Computed values

Within r²SCAN, Mg2Pd2Al3 (C2/m) is found to have a second-order elastic constant C44 of 79.5 GPa, a second-order elastic constant C55 of 50.6 GPa, a second-order elastic constant C66 of 42.9 GPa, a second-order elastic constant C15 of -3.9 GPa, a second-order elastic constant C25 of -0.7 GPa and a second-order elastic constant C35 of 37.0 GPa.
Within r²SCAN, VFe4AlSi2 (vanadium iron aluminum silicide) (#166) (evaluated at temperature T = 300 K) is found to have a lattice thermal conductivity κL of 52 W m-1 K-1, a lattice thermal conductivity without isotope scattering of 57 W m-1 K-1, a κph with boundary scattering for 100 nm grains of 33 W m-1 K-1, a thermal diffusivity of the lattice of 16 mm²/s, a CV per unit volume of 3.22 MJ/(m³ K) and a heat-capacity-weighted anharmonic phonon linewidth as a percentage of frequency of 0.20.
FeInF6 (P-31c) was studied in r²SCAN+U, where its ΔHf equals -2.72 eV per atom.
Within PBEsol, Ti4O2PSe (P-6m2) (on the lattice of Ti4C2PSe) is found to have a computed E_gap of 0.00 eV.